First-principles data

Calculations on tetragonal ZnGaAl₆ (No. 123) with DFT (r2SCAN) yield a cell volume per atom of 15.9 Å^3/atom.

Calculations on tetragonal MgPt₆Sn (No. 123) with HISS yield a density of states N(E) averaged over approximately EF ± 0.4 eV of 0.470 states/eV per atom.